{"compound": "tetragonal RbMgNaTe₂", "space_group": "I-4m2", "method": "PBEsol", "harmonic mean of the directional hole effective masses [m₀]": 0.768}
{"compound": "KSrGeO3F", "space_group": "P-6m2", "method": "LDA", "remark": "doubtful", "harmonic mean of the directional hole effective masses [m₀]": 1.310}
{"compound": "monoclinic KGeH₃", "space_group": "P2₁/m", "method": "PBEsol", "harmonic mean of the directional hole effective masses [m₀]": 1.433, "shear modulus (VRH average) [GPa]": 8.33, "polycrystalline Young's modulus (Hill) [GPa]": 20.71, "Voigt-Reuss-Hill Poisson ratio ν_VRH": 0.243, "longitudinal sound speed in the polycrystalline material [km s⁻¹]": 3.205}
{"compound": "monoclinic KLiCdO₂", "space_group": "C2/m", "method": "r2SCAN", "remark": "doubtful", "harmonic mean of the directional hole effective masses [m₀]": 2.306}
{"compound": "tetragonal Cd₂Zn₃Te₅", "space_group": "I-4m2", "method": "rVV10", "harmonic mean of the directional hole effective masses [m₀]": 0.118}
{"compound": "trigonal Mg₃Zn₃Se₅Te", "space_group": "P3m1", "method": "r2SCAN", "harmonic mean of the directional hole effective masses [m₀]": 0.357}
{"compound": "CaB4O7", "space_group": "Cmcm", "method": "PBEsol", "harmonic mean of the directional hole effective masses [m₀]": 2.724, "shear modulus (VRH average) [GPa]": 112.5, "polycrystalline Young's modulus (Hill) [GPa]": 282.4, "Voigt-Reuss-Hill Poisson ratio ν_VRH": 0.255, "longitudinal sound speed in the polycrystalline material [km s⁻¹]": 10.22}
{"compound": "rhombohedral CdHgZn₃S₅", "space_group": "R3m", "method": "r2SCAN", "harmonic mean of the directional hole effective masses [m₀]": 0.437}
{"compound": "MnGeO2", "space_group": "Cmc21", "system": "-1% biaxial strain in the (010) plane", "method": "rev-vdW-DF2", "remark": "doubtful", "harmonic mean of the directional hole effective masses [m₀]": 1.669}
{"compound": "SrAg2Te2", "space_group": "P-3m1", "method": "LDA", "harmonic mean of the directional hole effective masses [m₀]": 0.173}
{"compound": "orthorhombic Zn₂Cd₂SSeTe₂", "space_group": "Amm2", "method": "GLLB-SC", "harmonic mean of the directional hole effective masses [m₀]": 0.238}
{"compound": "NaSbSe3", "space_group": "C2/m", "method": "r2SCAN", "harmonic mean of the directional hole effective masses [m₀]": 0.602}